DFT results

amorphous Sn41Zn34Ga25 oxide by r²SCAN with HSE06's shift (remark: a learned potential made the glass) -> n at 633 nm 2.035
melt-quenched amorphous IGZO (Ga:In:Zn = 68:25:7) by r²SCAN with HSE06's shift (remark: a learned potential made the glass) -> n at 633 nm 1.945
melt-quenched amorphous zinc gallium tungsten oxide (Zn0.79Ga0.15W0.06O1.195) by r²SCAN with HSE06's shift (remark: a learned potential made the glass) -> n at 633 nm 2.040